Calculated properties

crystal  symmetry  measured  functional  isochoric heat capacity at 298 K from r2SCAN harmonic lattice dynamics [J/(mol K)]
Hf3ZrO8  P-42m  -  r2SCAN, harmonic, at constant volume  227
BiGaO3  Pmc21  -  r2SCAN, harmonic, at constant volume  99.5
MnTi6Ge  F4132  -  r2SCAN, harmonic, at constant volume  187.2
LaGaTe2  Cmcm  -  r2SCAN, harmonic, at constant volume  97.2
PtZrGe  F-43m  -  r2SCAN, harmonic, at constant volume  70.8
Ni3Y2Si5  Ibam  -  r2SCAN, harmonic, at constant volume  219
Mg26HgSe27  Fm-3m  -  r2SCAN, harmonic, at constant volume  1274
MgSiO3 post-perovskite  Cmcm  MgSiO3 (enstatite, Pbca): heat capacity = 81.38 J/(mol K) (298 K)  r2SCAN, harmonic, at constant volume  80.0